DFT results

## InCdMgLi [Pmn2₁, #31]
DFT (r2SCAN) results
unit cell volume: 163.0 Å³
number of atoms in the cell: 8
volume per atom: 20.37 Å³

## CuCoP [F-43m]
DFT-PBEsol results
unit cell volume: 143.8 Å³
number of formula units Z: 4
volume per atom: 11.98 Å³